rVV10 gives HfZrSn2S8 in C2/m a cell volume of 562.3 Å³ and a number of atoms in the cell of 24.

rVV10 predicts that GeF$_{4}$ in C2/c has a cell volume (Z = 4) of 285.5 Å³.

GGA-PBEsol gives Pd$_{3}$In in Fm$\bar{3}$m a cell volume of 251.1 Å³, a number of formula units Z of 4 and a volume per atom of 15.70 Å³.

LDA gives Al$_{2}$SeS in R3m a cell volume (hexagonal axes) of 222.8 Å³ and a number of formula units Z of 3.

PET-OMat-S (machine-learned potential) predicts that Ge$_{2}$SeTe in R$\bar{3}$m has a cell volume (hexagonal axes) of 298.5 Å³, a number of formula units Z of 3 and a volume per atom of 24.88 Å³.

PET-OMat-S (machine-learned potential) gives Ag3Cu3Pb2 in Pmm2 a cell volume of 150.5 Å³, a number of atoms in the cell of 8 and a volume per atom of 18.81 Å³.

r²SCAN gives MnCoP in Pnma a cell volume of 135.6 Å³ and a number of formula units Z of 4.

GGA-PBE predicts that YScSi2O7 in C2 has a cell volume (22 atoms) of 273.2 Å³.

PET-MAD-S 1.6 (machine-learned potential) gives CuAuZnGeS4 in I-4 a cell volume (16 atoms) of 316.7 Å³ and a volume per atom of 19.79 Å³.

RPBE predicts that Zn$_{2}$In$_{2}$S$_{5}$ in R3m has a cell volume (hexagonal axes) of 649.6 Å³ and a number of atoms in the cell of 27.

PET-OMAD-S (machine-learned potential) predicts that Al$_{6}$Sb$_{5}$As in Pm has a cell volume of 336.2 Å³ and a number of formula units Z of 1.

LDA gives NaAu$_{2}$Cu$_{2}$P$_{4}$ in P$\bar{3}$m1 a cell volume (9 atoms) of 164.8 Å³.

r2SCAN+rVV10 gives Mg$_{6}$TiO$_{8}$ in Fm$\bar{3}$m a cell volume (Z = 4) of 594.0 Å³ and a volume per atom of 9.900 Å³.

r2SCAN+SOC predicts that Ca$_{2}$Li$_{3}$ in P$\bar{3}$m1 has a cell volume of 156.4 Å³, a number of formula units Z of 1 and a volume per atom of 31.29 Å³.

r²SCAN gives Cu$_{3}$GaAl$_{2}$O$_{6}$ in P$\bar{3}$m1 a cell volume of 122.8 Å³ and a number of atoms in the cell of 12.

r2SCAN+rVV10 gives RbGeTaS$_{5}$ in P$\bar{1}$ a cell volume (16 atoms) of 396.0 Å³ and a volume per atom of 24.75 Å³.

r²SCAN gives Ca$_{2}$WAl in Imma a cell volume (Z = 20) of 2338 Å³ and a volume per atom of 29.22 Å³.

r²SCAN gives Ti$_{3}$Ga in P4/mmm a cell volume of 66.01 Å³ and a number of atoms in the cell of 4.

GGA-PBE gives Pb3HfF10 in Pmmm a cell volume (14 atoms) of 203.0 Å³.

GGA-PBE gives Li$_{2}$TaSbO$_{6}$ in P4/m a cell volume of 115.6 Å³ and a number of formula units Z of 1.

GGA-PBEsol gives In$_{3}$Ga$_{3}$P$_{2}$Sb$_{3}$As in P1 a cell volume of 327.8 Å³, a number of formula units Z of 1 and a volume per atom of 27.32 Å³.

r²SCAN predicts that Fe$_{2}$Ni$_{2}$Ir in C2/m has a cell volume of 120.5 Å³ and a number of formula units Z of 2.

WC gives CrInF$_{6}$ in R$\bar{3}$ a cell volume (hexagonal axes, Z = 3) of 318.2 Å³.

GGA-PBEsol gives NaLiMn2O4 in Pmm2 a cell volume (8 atoms) of 81.00 Å³ and a volume per atom of 10.12 Å³.

HSE predicts that Zr3Ti3MnCo2Pd3 in Cmm2 has a cell volume (24 atoms) of 371.6 Å³.

SevenNet-l3i5 (machine-learned potential) predicts that ordered KTa$_{0.5}$Nb$_{0.5}$O$_{3}$ in P4/mmm has a cell volume of 132.2 Å³ and a number of atoms in the cell of 10.

r²SCAN predicts that LiYSc$_{4}$S$_{8}$ in R3m has a cell volume (hexagonal axes) of 945.0 Å³ and a number of formula units Z of 3.

r²SCAN gives CaPd2H2 in P-3m1 a cell volume (Z = 1) of 62.50 Å³ and a volume per atom of 12.50 Å³.

GGA-PBEsol gives ZrPtSi in Pnma a cell volume of 192.8 Å³ and a number of atoms in the cell of 12.

r²SCAN gives RaRhCuH6 in Cmcm a cell volume (36 atoms) of 425.9 Å³ and a volume per atom of 11.83 Å³.

OFR2 gives ScRhGaAl4 in P4/mmm a cell volume of 115.9 Å³ and a number of atoms in the cell of 7.

r²SCAN gives MgSc$_{3}$Ru$_{2}$Ir$_{2}$Zn$_{4}$ in Cm a cell volume (Z = 2) of 373.7 Å³.